Computed values

Calculations on β-tin nitride (P6$_{3}$/m) with DFT-PBEsol yield a unit cell volume (Z = 2) of 232.1 Å³ and a volume per atom of 16.58 Å³.
With r²SCAN+U, we obtain for TlFeO2 (I-4) a cell volume of 1194 Å³ and a number of formula units Z of 18.
Calculations on rhombohedral Ga$_{2}$Al$_{2}$As$_{3}$Bi (R3m) with GFN1-xTB (tight binding) yield a unit cell volume (hexagonal axes) of 623.5 Å³, a number of formula units Z of 3 and a volume per atom of 25.98 Å³.
Calculations on trigonal Mg$_{2}$GeCo$_{3}$O$_{6}$ (P3m1) with CHGNet 0.3.0 (machine-learned potential) yield a cell volume of 124.1 Å³ and a number of atoms in the cell of 12.
With PBE+D3(BJ), we obtain for trigonal InB$_{3}$N$_{2}$P$_{2}$ (P3m1) a cell volume V of 97.50 Å³ and a number of formula units Z of 1.
Calculations on tetragonal Nb$_{5}$P$_{4}$ (I4/m) with DFT-r2SCAN yield a unit cell volume (18 atoms) of 321.8 Å³.
Calculations on trigonal Al$_{2}$CrNb$_{3}$C$_{2}$ (P3m1) with HSE12s yield a unit cell volume of 107.2 Å³, a number of atoms in the cell of 8 and a volume per atom of 13.40 Å³.
Calculations on TaNb2P3 (Immm) with PET-MAD-S 1.6 (machine-learned potential) yield a unit-cell volume of 198.4 Å³ and a number of atoms in the cell of 12.
Calculations on trigonal PtSrPoO$_{6}$ (P312) with DFT-r2SCAN yield a unit cell volume (Z = 1) of 135.0 Å³ and a volume per atom of 15.00 Å³.
Calculations on tetragonal Ir$_{2}$TiCaGe (I-4m2) with optPBE-vdW yield a volume of the unit cell of 189.6 Å³, a number of atoms in the cell of 10 and a volume per atom of 18.96 Å³.
Calculations on Ga3InN4 (Pmmm) with DFT-PBEsol yield a unit-cell volume of 82.16 Å³, a number of formula units Z of 1 and a volume per atom of 10.27 Å³.
With DFT-PBEsol, we obtain for tetragonal Mo$_{3}$Co$_{5}$ (P4/mmm) (remark: not the ground state; doubtful: the run may have ended in a false, metastable or unconverged electronic or spin state) a unit cell volume (Z = 1) of 97.06 Å³.
With rVV10, we obtain for triclinic C$_{4}$H$_{5}$N$_{3}$O$_{5}$ (P-1) a unit cell volume (34 atoms) of 322.3 Å³.
With DFT-PBEsol, we obtain for tetragonal AuPt$_{2}$Fe (P4/mmm) a unit cell volume of 58.80 Å³, a number of formula units Z of 1 and a volume per atom of 14.70 Å³.
Calculations on MnFeCo2 (P4/mmm) with MACE-MPA-0 (machine-learned potential) yield a unit cell volume (4 atoms) of 46.90 Å³.
With DFT-PBE, we obtain for orthorhombic CuNaH$_{2}$Se$_{2}$ (Pccm) a conventional cell volume (12 atoms) of 245.1 Å³.
With PET-OMat-S (machine-learned potential), we obtain for monoclinic Nb$_{3}$Si$_{5}$As (C2) a cell volume (Z = 2) of 271.9 Å³.
Calculations on orthorhombic PdKCsS$_{2}$ (Imm2) with r²SCAN+rVV10 yield a unit cell volume of 265.4 Å³, a number of atoms in the cell of 10 and a volume per atom of 26.54 Å³.
Calculations on rhombohedral Ir$_{2}$Mg$_{3}$O$_{9}$ (R-3c) with DFT-r2SCAN yield a unit-cell volume (hexagonal axes, 84 atoms) of 1004 Å³.
Calculations on rhombohedral PH$_{3}$S (R3m) with r²SCAN+D4 yield a unit cell volume (hexagonal axes, Z = 3) of 223.0 Å³ and a volume per atom of 14.87 Å³.
Calculations on Tl2WF6 (P-3m1) with DFT-PBEsol yield a conventional cell volume of 149.3 Å³ and a number of formula units Z of 1.
With MACE-MPA-0 (machine-learned potential), we obtain for rhombohedral Fe$_{7}$Ti$_{6}$ (R-3m) a cell volume (hexagonal axes, Z = 3) of 527.1 Å³ and a volume per atom of 13.51 Å³.
With PBE+U, we obtain for trigonal Ag$_{5}$Mn$_{2}$O$_{6}$ (P-31m) a conventional cell volume (13 atoms) of 171.0 Å³.
Calculations on cubic Pd$_{6}$BBi$_{2}$ (Fm-3m) with TM yield a cell volume V of 583.1 Å³ and a number of atoms in the cell of 36.
With DFT-r2SCAN, we obtain for rhombohedral Al$_{2}$Ru$_{3}$MnZr$_{6}$O$_{2}$ (R-3m) a cell volume V (hexagonal axes, Z = 6) of 1318 Å³.
Calculations on rhombohedral Pb$_{2}$AgO$_{4}$ (R-3m) with DFT-r2SCAN yield a unit cell volume (hexagonal axes, 42 atoms) of 681.7 Å³.
Calculations on monoclinic Pd$_{7}$Pt$_{7}$Li$_{2}$ (Cm) with DFT-PBE yield a volume of the conventional unit cell of 479.9 Å³ and a number of atoms in the cell of 32.
With Hartree-Fock, we obtain for monoclinic Ti$_{2}$PbO$_{5}$ (C2) a volume of the unit cell (Z = 6) of 611.9 Å³.
With DFT-PBEsol, we obtain for orthorhombic Co$_{6}$CrW (Pmm2) (remark: doubtful) a volume of the unit cell of 85.93 Å³, a number of formula units Z of 1 and a volume per atom of 10.74 Å³.
With DFT-PBEsol, we obtain for orthorhombic ordered Ba$_{0.5}$Sr$_{0.5}$Ni$_{2}$ (Immm) a volume of the unit cell of 240.2 Å³ and a number of atoms in the cell of 12.
Calculations on cubic Cu$_{4}$NBr (P-43m) with DFT-PBEsol yield a unit cell volume of 103.8 Å³ and a number of atoms in the cell of 6.
With r²SCAN+rVV10, we obtain for rhombohedral thorium(IV) nitride (Th$_{3}$N$_{4}$) (R-3m) a unit-cell volume (hexagonal axes, Z = 3) of 353.4 Å³.